Simulation summary

## SrAl2O4 (C2)
r2SCAN shifted to the HSE06 gap results
RI at 589 nm (28° from the c axis): 1.64
b-axis refractive index at 589 nm: 1.64
index of refraction at 589 nm along a principal axis tilted 32° from a: 1.65
experiment: SrAl2O4 (P21): refractive index 1.663 (at 589 nm, greatest principal value)

## C6H8Cl2N4S2 (P2_1/c, no. 14)
r2SCAN+rVV10 shifted to the HSE06 gap results
index of refraction at 589 nm along a principal axis tilted 49° from a: 1.68
RI at 589 nm (40° from the c axis): 2.10
b-axis refractive index at 589 nm: 2.14

## Cu2BeGeS4 (I-42m, no. 121)
r2SCAN shifted to the HSE06 gap results
refractive index for 589 nm light polarised normal to the c axis: 2.87
real part of the refractive index for E ∥ c at 589 nm: 3.11

## Fe3F8·2H2O (P-1, no. 2)
r2SCAN+U shifted to the HSE06 gap results
RI at 589 nm (45° from the c axis): 1.47
index of refraction at 589 nm along a principal axis tilted 37° from a: 1.57
principal refractive index at 589 nm (49° from b): 1.61

## Fe3CrV2(PO4)6 (P1, no. 1)
r2SCAN+U shifted to the HSE06 gap results
n (λ = 589 nm, E nearly ⊥ ab): 1.81
principal refractive index at 589 nm (58° from b): 1.83
index of refraction at 589 nm along a principal axis tilted 31° from a: 1.88

## Li2CeO3 (Cmmm, no. 65)
r2SCAN shifted to the HSE06 gap results
index of refraction along a at a wavelength of 589 nm: 2.00
b-axis refractive index at 589 nm: 1.85
real part of the refractive index for E ∥ c at 589 nm: 2.08

## Cu3Sb(PO4)4 (Pm, no. 6)
r2SCAN shifted to the HSE06 gap results
index of refraction at 589 nm along a principal axis tilted 39° from a: 1.63
principal refractive index at 589 nm (40° from b): 2.08
RI at 589 nm (4° from the c axis): 2.20

## Ta3TeI3Br4 (P3m1, no. 156)
r2SCAN+rVV10 shifted to the HSE06 gap results
refractive index for 589 nm light polarised normal to the c axis: 2.81
real part of the refractive index for E ∥ c at 589 nm: 3.04